First-principles data

Mn2ZrWO8 in Cmmm, (010) surface, 10.5 Å film
functional: HSE
remark: not the ground state
E_vac − E_VBM: 7.54 eV

Ge₂O₃ in R-3, rhombohedral, ultrathin sheet, number of layers: 2
functional: r²SCAN
E_vac − E_VBM: 5.98 eV

(01-1) K₂CdCr₂O₈·2H₂O surface in P-1, triclinic, KH termination above O, from the bulk band edges
functional: HSE
E_vac − E_VBM: 6.78 eV

(100) GaInPSb surface in Pmm2, orthorhombic, film thickness 10.5 Å
functional: GGA-PBEsol
E_vac − E_VBM: 4.46 eV

(201) SeO₂ surface in P4₂/mbc, tetragonal
functional: r²SCAN
E_vac − E_VBM: 7.85 eV

TlCaSCl, ultrathin sheet, 2L, parallel, top-layer Tl over bottom-layer Ca
functional: LAK
remark: doubtful
E_vac − E_VBM: 7.30 eV

(111) mawsonite SnFe₂Cu₆S₈ surface, Cu₄FeS₄ termination above Cu₂FeSnS₄, from the bulk band edges
functional: r²SCAN
E_vac − E_VBM: 5.38 eV

(0001) Si₂N₃H surface in P6₃/m, hexagonal
functional: r2SCAN+rVV10
E_vac − E_VBM: 5.69 eV